Computed values

Q: What does an index that was given by hand give for monoclinic GeSiS₃ in P2₁/c (gap: HSE06, wavelength: 193, period: 100, width: 30, height: 150) (remark: with an index that was given by hand)?
A: The wire-grid extinction ratio at 193 nm is 27.5 dB, the wire-grid transmittance at 193 nm is 28 %, the film's refractive index n at 193 nm is 1.96 and the film's extinction coefficient k at 193 nm is 1.53.